Rb2KTcO4 [I-4] | r2SCAN | electron density of states mass: 1.9 m_e | effective density of conduction states at 300 K: 6.8e+19 per cm³ | distance to the next conduction band: 0.65 eV | hole mass: 11 m_e | hole density of states mass: 20 m_e | effective density of valence states at 300 K: 2.2e+21 per cm³
SrO [#194] | r2SCAN | electron density of states mass: 0.42 m_e | effective density of conduction states at 300 K: 6.8e+18 per cm³ | distance to the next conduction band: 3.59 eV | hole mass: 1.1 m_e | hole density of states mass: 2.2 m_e | effective density of valence states at 300 K: 8.3e+19 per cm³
Co3O2(BO3) [Pbam] | r2SCAN+U | electron density of states mass: 1.4 m_e | effective density of conduction states at 300 K: 4.1e+19 per cm³ | distance to the next conduction band of its spin: 0.04 eV | distance to the conduction bottom of the other spin: 0.19 eV | hole mass: 1.9 m_e | hole density of states mass: 1.2 m_e
Ni2Al2Se5 [#164] | r2SCAN+rVV10 | electron density of states mass: 6.7 m_e | effective density of conduction states at 300 K: 4.4e+20 per cm³ | distance to the next conduction band of its spin: 0.27 eV | hole mass: 1.3 m_e | hole density of states mass: 3.0 m_e | effective density of valence states at 300 K: 1.3e+20 per cm³
Gd3YO6 [Cmc21] | r2SCAN | electron density of states mass: 3.3 m_e | effective density of conduction states at 300 K: 1.5e+20 per cm³ | distance to the next conduction band of its spin: 0.05 eV | hole mass: 3.4 m_e | hole density of states mass: 3.0 m_e | effective density of valence states at 300 K: 1.3e+20 per cm³
RbMg2In2Cl7 [#12] | r2SCAN+rVV10 | electron density of states mass: 2.6 m_e | effective density of conduction states at 300 K: 1.1e+20 per cm³ | distance to the next conduction band: 0.07 eV | hole mass: 1.8 m_e | hole density of states mass: 3.9 m_e | effective density of valence states at 300 K: 1.9e+20 per cm³
Na3B6O10Cl [#19] | r2SCAN | electron density of states mass: 0.59 m_e | effective density of conduction states at 300 K: 1.1e+19 per cm³ | distance to the next conduction band: 0.63 eV | hole mass: 43 m_e | hole density of states mass: 24 m_e | effective density of valence states at 300 K: 2.9e+21 per cm³
TiV3(PO4)6 [#146] | r2SCAN+U | electron density of states mass: 7.1 m_e | effective density of conduction states at 300 K: 4.7e+20 per cm³ | distance to the next conduction band of its spin: 0.01 eV | distance to the conduction bottom of the other spin: 0.08 eV | hole density of states mass: 14 m_e | effective density of valence states at 300 K: 1.4e+21 per cm³
Rb2Nb3Cl9 [C2/m] | r2SCAN+rVV10 | electron density of states mass: 14 m_e | effective density of conduction states at 300 K: 1.3e+21 per cm³ | distance to the next conduction band: 0.00 eV | hole mass: 11 m_e | hole density of states mass: 6.3 m_e | effective density of valence states at 300 K: 4e+20 per cm³
C22H42Si2 [#2] | r2SCAN+rVV10 | electron density of states mass: 6.9 m_e | effective density of conduction states at 300 K: 4.5e+20 per cm³ | distance to the next conduction band: 0.04 eV | hole mass: 2.7 m_e | hole density of states mass: 4.5 m_e | effective density of valence states at 300 K: 2.4e+20 per cm³
Zr2Pd2AlSb [I-42d] | r2SCAN | electron density of states mass: 1.0 m_e | effective density of conduction states at 300 K: 2.6e+19 per cm³ | distance to the next conduction band: 0.00 eV | hole mass: 1.5 m_e | hole density of states mass: 7.2 m_e | effective density of valence states at 300 K: 4.8e+20 per cm³
C6H6Cl2CuN4 [#4] | r2SCAN+rVV10 | electron density of states mass: 25 m_e | effective density of conduction states at 300 K: 3.1e+21 per cm³ | distance to the next conduction band of its spin: 0.00 eV | hole mass: 14 m_e | hole density of states mass: 11 m_e | effective density of valence states at 300 K: 8.8e+20 per cm³